Simulation summary

Task: estimate the HSE06 result for NiCoPt2O6 (Cmmm).
Answer: conventional cell volume 209.2 Å³ and number of atoms in the cell 20

Task: estimate the PBE result for Ba<sub>2</sub>MnIr<sub>4</sub>Ge<sub>4</sub> (Cmcm, No. 63).
Answer: conventional cell volume 925.3 Å³ and number of atoms in the cell 44

Q: What does PBE give for PtGe3SeSTe2 (Pm)?
A: The unit cell volume is 185.4 Å³, the number of formula units Z is 1 and the volume per atom is 23.17 Å³.

Task: estimate the r²SCAN result for Ta<sub>3</sub>VAu<sub>2</sub> (P1, No. 1).
Answer: unit cell volume (6 atoms) 101.3 Å³

Task: estimate the r²SCAN result for LaGa<sub>3</sub>O<sub>6</sub> (P6<sub>3</sub>/mmc, No. 194).
Answer: cell volume (20 atoms) 303.2 Å³

Task: estimate the PBEsol result for Pt<sub>2</sub>Pd<sub>3</sub>Si<sub>4</sub> (P3m1, No. 156).
Answer: unit cell volume (9 atoms) 143.1 Å³

Task: estimate the MACE-MPA-0 (machine-learned potential) result for Ti3B2O (C2/m).
Answer: cell volume V (Z = 4) 260.2 Å³ and volume per atom 10.84 Å³

Task: estimate the r²SCAN result for Ru<sub>3</sub>Pt<sub>2</sub>Ni (P4/mmm, No. 123).
Answer: unit cell volume (6 atoms) 81.51 Å³